W₂BeB₃ (space group Pmm2) (wavelength: 633, thickness: 10) was studied in GGA-PBEsol, where its chroma C* equals 13, its planar-surface α_s equals 29 %, its visible light transmittance of a film 10 nm thick equals 21 %, its bandwidth of hyperbolic dispersion equals 0.00 eV and its difference in %R between polarizations (λ = 633 nm) equals 2 points.
MoGeSi (space group P4/nmm) was studied in GGA-PBEsol, where its bulk resistivity at room temperature equals 14.5 micro-ohm cm.
Within r²SCAN+D4, YSeBr (space group Pmmn) is found to have a static dielectric constant κ of 10.3.
Within r²SCAN, Li₃Y₃PbBi₂ (space group P6̄m2) is found to have a net magnetic moment μ of 0.00 Bohr magnetons per atom.
Within HSE, tellurium(II) bromide (TeBr₂) (space group P2₁/c) is found to have a calculated direct band gap of 1.77 eV.
Within r²SCAN+rVV10, zirconium(I) bromide (ZrBr) (space group R3̄m) is found to have a −ε′/ε″ (633 nm) of 0.00 and a reflectance at 633 nm of 32 %.
Within HSE, S₃O₈ (space group P1) is found to have a calculated direct band gap of 6.23 eV.
Within r²SCAN, KSrNiSb (space group Pnma) is found to have a theoretical density of 4.37 g/cm³ and an atomisation energy per atom of 2.91 eV/atom.
Cs4HgTeF4 (space group P3m1) was studied in r²SCAN, where its theoretical density equals 5.28 g/cm³, its formation energy with respect to competing phases equals 33 meV/atom and its atomisation energy per atom equals 3.18 eV/atom.
Within evGW0 from PBE, TaO₂Cl₂ (space group P1̄) is found to have a minimum direct band gap (evGW0) of 4.21 eV.
Mo₂SeCl₂ (space group Cmcm) was studied in HSE, where its calculated direct band gap equals 1.55 eV.
Within r²SCANh, HfW2O8 (space group C2/c) is found to have a calculated bandgap of 4.84 eV.